We ran PET-MAD-S 1.6 (machine-learned potential) on Cs2FCl (R-3m) and found that its unit cell volume (hexagonal axes, 12 atoms) is 406.5 Å³.

When trigonal TeO₂ (P3₁21, no. 152) is calculated with r2SCANh, the volume of the conventional unit cell is 140.8 Å³ and the number of atoms in the cell is 9.

We ran PET-OMat-S (machine-learned potential) on tetragonal TaNbPt₃ (P4mm, no. 99) and found that its cell volume (Z = 2) is 167.2 Å³.

We ran PET-OMAD-S (machine-learned potential) on orthorhombic Mo₄Cu₃ (Fmmm, no. 69) and found that its conventional cell volume (28 atoms) is 383.6 Å³.

We ran r2SCAN on rhombohedral Cs₂Fe₂O₃Se (R3̄c, no. 167) and found that its volume of the conventional unit cell (hexagonal axes, 48 atoms) is 1095 Å³.

When Ca2SO (P4/mmm) is calculated with PBEsol, the cell volume V (Z = 1) is 73.70 Å³.

We ran LDA on MoPtSe4 (P-6m2) and found that its conventional cell volume (6 atoms) is 118.1 Å³.

When orthorhombic GeAs₂S (Pmmn, no. 59) is calculated with r2SCAN+D4, the volume of the conventional unit cell is 182.4 Å³, the number of formula units Z is 2 and the volume per atom is 22.80 Å³.

We ran PET-OMAD-S (machine-learned potential) on rhombohedral In₂Al₃P₃As₂ (R3m, no. 160) and found that its cell volume V (hexagonal axes) is 700.4 Å³, its number of formula units Z is 3 and its volume per atom is 23.35 Å³.

When orthorhombic Nb₃W₂ (Fmmm, no. 69) is calculated with PET-OMAD-S (machine-learned potential), the cell volume (Z = 4) is 334.8 Å³ and the volume per atom is 16.74 Å³.

When trigonal CaLaPd₂Zn₂ (P3̄m1, no. 164) is calculated with r2SCAN, the volume of the unit cell is 131.0 Å³ and the number of atoms in the cell is 6.

When AlMnPd6 (P4/mmm) is calculated with HSE06 (remark: doubtful), the conventional cell volume (Z = 1) is 118.5 Å³.

When hexagonal Cu₂Ga (P6̄2m, no. 189) is calculated with r2SCAN, the unit-cell volume is 113.0 Å³ and the number of atoms in the cell is 9.

When Zr4Pb3C2 (P-6m2) is calculated with r2SCAN, the unit cell volume (9 atoms) is 181.0 Å³.

When trigonal Ge₄Sn₂SeTe₅ (P3m1, no. 156) is calculated with MACE-MPA-0 (machine-learned potential), the unit-cell volume is 351.9 Å³ and the number of atoms in the cell is 12.

We ran HSE06 on orthorhombic Ta₂Nb₂Mo₃Pt (Pmmm, no. 47) and found that its unit cell volume (8 atoms) is 132.0 Å³.